amorphous carbon-hydrogen (89 at.% C and 11 at.% H, 3.221 g/cc) was studied in r²SCAN+rVV10 (remark: a learned potential made the glass; the glass is under strong stress), where its vibrational entropy at 300 K equals 0.354 k_B per atom and its zero-point energy per atom equals 196 meV per atom.